We ran r²SCAN+U on Fr2RaU2O7 (#139) and found that its unit-cell volume is 479.8 Å³ and its number of atoms in the cell is 24.

When LiSCN (#59) is calculated with r²SCAN+rVV10, the unit-cell volume is 118.2 Å³ and the number of formula units Z is 2.

We ran LDA on ordered Ga0.5Al0.5As (#156) and found that its unit-cell volume is 89.07 Å³, its number of atoms in the cell is 4 and its volume per atom is 22.27 Å³.

We ran PBE on MoCoSi (F-43m) and found that its unit-cell volume is 170.7 Å³, its number of atoms in the cell is 12 and its volume per atom is 14.23 Å³.

We ran r2SCAN on fluorite-type NiSi2 and found that its unit-cell volume (12 atoms) is 155.9 Å³.

When Cu2HgIn2 (#127) is calculated with r2SCAN, the unit-cell volume (Z = 2) is 186.5 Å³.

When Rh2MoO6 (#136) is calculated with r2SCAN, the unit-cell volume is 192.8 Å³ and the number of formula units Z is 2.

When Ba2PdTeO6 (#87) is calculated with r2SCAN, the unit-cell volume (Z = 2) is 290.6 Å³.